Calculated properties

Q: What does PBEsol give for PtMn3 (Pm-3m) (remark: not the ground state)?
A: The total magnetic moment is 1.72 μB per formula unit.

Q: What does r²SCAN+rVV10 give for NbSe2Te2Ti (P2/m, no. 10)?
A: The magnetic moment is 0.00 μB per formula unit.